1. Ti3Mo2Al in P4/mmm: EAM (force field) (remark: doubtful: it relaxed to a cell whose proportions differ from the given one's by over 8%) unit cell volume (6 atoms) 101.2 Å³
2. Zn4Bi2S in P4/mmm: PBE+D3 unit cell volume 172.5 Å³, number of formula units Z 1, volume per atom 24.65 Å³
3. Cs2LaCeSe4 in P-3m1: r2SCAN+rVV10 unit cell volume (Z = 1) 282.0 Å³
4. In5GaP6 in P3m1: GFN1-xTB (tight binding) unit cell volume (Z = 1) 309.5 Å³
5. Sr2ScNbO6 in P4/mmm: PBEsol unit cell volume 131.8 Å³, number of formula units Z 1, volume per atom 13.18 Å³
6. ZnMnO2 in P-4m2: r2SCAN+U unit cell volume (4 atoms) 50.00 Å³
7. AlS in P63/mmc: HSE06+D3 unit cell volume 167.1 Å³, number of formula units Z 4, volume per atom 20.89 Å³
8. TaPt3Se8 in C2/m: r2SCAN+rVV10 unit cell volume (Z = 2) 535.1 Å³
9. IrAsTe in Pmn21: SevenNet-0 (machine-learned potential) unit cell volume (Z = 2) 127.0 Å³
10. Y2CuAg in Amm2: HSE06 unit cell volume 189.0 Å³, number of formula units Z 2, volume per atom 23.62 Å³
11. RuCo2Ni2Al5 in P4mm: MACE-MPA-0 (machine-learned potential) unit cell volume (Z = 1) 122.1 Å³, volume per atom 12.21 Å³
12. LiZnGe in P63/mmc: HSE06 unit cell volume 98.72 Å³, number of formula units Z 2, volume per atom 16.45 Å³
13. GeSiCSn in Pmm2: PBE unit cell volume 74.86 Å³, number of atoms in the cell 4
14. zinc-blende InSb in F-43m: PBEsol unit cell volume 277.2 Å³, number of atoms in the cell 8
15. GdCuO2 in R-3m: r2SCAN+U unit cell volume (hexagonal axes) 192.6 Å³, number of formula units Z 3, volume per atom 16.05 Å³
16. CuInSTe in R3m: HSE06 unit cell volume (hexagonal axes, Z = 3) 312.9 Å³
17. Pt5In in C2/m: r2SCAN unit cell volume (12 atoms) 191.0 Å³, volume per atom 15.91 Å³
18. Cu3Au-type Au3Li: PBEsol unit cell volume (Z = 1) 63.31 Å³, volume per atom 15.83 Å³
19. Nb2ZnGa5 in Cmmm: LDA unit cell volume 239.7 Å³, number of formula units Z 2
20. VCo2Ga in Fm-3m: r2SCAN unit cell volume 187.0 Å³, number of formula units Z 4
21. Ni4InAuZn2 in Cmmm: PET-OMat-S (machine-learned potential) unit cell volume 216.0 Å³, number of atoms in the cell 16
22. ScGaN2 in P4/mmm: PBE unit cell volume (4 atoms) 43.32 Å³
23. tetragonal YOCl in P4/nmm: MACE-MPA-0 (machine-learned potential) unit cell volume 101.3 Å³, number of atoms in the cell 6
24. rhombohedral B13C2: PET-OMAD-S (machine-learned potential) unit cell volume (hexagonal axes, 45 atoms) 332.0 Å³